DFT results

Q: What does r²SCAN+D3(BJ) give for C4H4GaI3N2 (P-1) (+1.6% equibiaxial strain in (001)) (remark: doubtful)?
A: The harmonic mean of the directional hole effective masses is 2.143 mₑ.

Task: estimate the PBEsol+D3 result for PF3 (Ama2) (+1.5% equibiaxial strain in (100)) (remark: doubtful).
Answer: harmonic mean of the directional hole effective masses 6.951 mₑ

Q: What does PBEsol give for ordered Mg0.25Cd0.5Zn0.25O (Pmm2) (remark: doubtful)?
A: The harmonic mean of the directional hole effective masses is 0.294 mₑ.

Task: estimate the TASK result for MgGeS3 (C2/c).
Answer: harmonic mean of the directional hole effective masses 1.179 mₑ